Sc2Zr8O19 (#115), valence-band holes
functional: r²SCAN + spin-orbit coupling
remark: The holes are so heavy that they may hop rather than move in bands, which the calculation assumes
Seebeck coefficient α for a doping density of 1e+18/cm³ at 300 K: 686 uV/K
Seebeck coefficient α for a doping density of 1e+19/cm³ at 300 K: 487 uV/K
Seebeck coefficient α for a doping density of 1e+20/cm³ at 300 K: 290 uV/K

amorphous La18.18Si18.18O63.64, electrons trapped by the film itself, site-averaged
functional: HSE06 hybrid DFT
remark: this method failed its lab check; a learned potential made the glass
effective electron–electron correlation energy U (charge state -1): -0.01 eV

SrAl4O7 (#15), fluorine substituting for oxygen, Wyckoff 4e, fractional coordinates (0, 0.47, 0.25), defect formation energy minimized over allowed chemical potentials
functional: r²SCAN with HSE06 band edges
remark: further charges may be stable
ΔH_f (E_F = E_VBM + E_g/2): -0.03 eV

Li5NBr2(010) (#71), 12.0-Å-thick slab
functional: MACE-MPA-0 (machine-learned potential)
surface energy σ: 0.3 J/m²

Rb2KGaSb2 (#72)
functional: r²SCAN+rVV10
Ga–Sb nearest-neighbor distance: 2.76 Å
K–Sb nearest-neighbor distance: 3.46 Å
Rb–Sb nearest-neighbor distance: 3.55 Å

CsAg (#225)
functional: r²SCAN+rVV10
K_0: 7 GPa

YFeF5 (#15)
functional: r²SCAN+U
Pugh ratio (K/G): 2.79
speed of sound (longitudinal): 6.02 km s⁻¹
transverse sound velocity: 2.96 km s⁻¹
Debye velocity: 3.33 km s⁻¹
Debye temperature T_D: 401 K
κ_L,min: 1.1 W/(m K)

BiSb7Te12 (#12)
functional: r²SCAN+rVV10
occupation n_6s per Bi atom: 2.0
VBM-referenced center of mass of the occupied Bi 6s partial DOS: -11.25 eV
occupation n_6p per Bi atom: 2.6
occupation n_5s per Sb atom: 1.9
VBM-referenced center of mass of the occupied Sb 5s partial DOS: -9.17 eV
occupation n_5p per Sb atom: 2.8

ferropseudobrookite (FeTi2O5)
functional: Boltzmann equation in r²SCAN+U
off-diagonal share of the phonon thermal conductivity at 300 K in an r2SCAN+U BTE calculation: 8.00 %
mean phonon Γ/ω at 300 K (r2SCAN+U BTE): 3.10 %

FeGaSi (#216)
functional: PET-OMat-S (machine-learned potential)
Voigt–Reuss–Hill shear modulus: 36.94 GPa
VRH Young's modulus: 101.1 GPa
single-crystal elastic constant C11: 166.4 GPa
single-crystal elastic constant C12: 108.4 GPa
single-crystal elastic constant C44: 43.43 GPa
Poisson's ratio (Hill): 0.368

C11H14BCoF4 (#9)
functional: r²SCAN+rVV10
C–H nearest-neighbor distance: 1.08 Å
B–F nearest-neighbor distance: 1.40 Å
C–C nearest-neighbor distance: 1.41 Å
Co–C nearest-neighbor distance: 2.01 Å

CuBr(110)/AlInAs2(100) [zincblende (110)]
functional: r²SCAN+rVV10
remark: not checked against measurements
valence band discontinuity ΔE_v (positive if higher in CuBr): 0.15 eV
conduction band discontinuity ΔE_c (positive if higher in CuBr): -0.11 eV

P42/mnm CoGa3(001) on F-43m CdS(110)
functional: r²SCAN+rVV10
remark: this method failed a lab check: work of separation
work of separation: 1.21 J/m²

Cs2(N3)Br (#127)
functional: r²SCAN+rVV10
E_hull: 0.0 meV atom⁻¹
crystal binding energy relative to isolated atoms: 3.77 eV per atom
ρ_calc: 4.02 g/cm3

Ca6AgIn (#139)
functional: r2SCAN meta-GGA
unscreened free-carrier plasma energy ħω_p: 3.59 eV
smallest eigenvalue of the unscreened plasma frequency tensor: 3.50 eV
lowest bulk plasmon energy: 9.56 eV
LSPR quality factor −ε′/ε″ (λ = 633 nm): 2.1
solar absorptivity of the opaque material: 28 %
fraction of daylight transmitted by a 10-nm-thick film: 64 %

CaAl2P2 (#166)
functional: DFT (PBEsol)
ΔE_f: -0.7 eV per atom